We ran DFT-HSE06 on Fr2NiF5 (P4/mmm) and found that its calculated electronic band gap is 3.61 eV.
When a sheet of InAlS2Se (Cmc21) (2-layer) is calculated with SCAN+rVV10, the calculated electronic band gap is 2.34 eV.
When SnSb2Te4 (R-3m) (uniaxially strained by -1.5% along [1-100]) is calculated with TASK, the calculated electronic band gap is 0.54 eV.
We ran TPSS on WTaMoRu (P4mm) (at the lattice parameters of TiTaMoRu) and found that its calculated electronic band gap is 0.00 eV.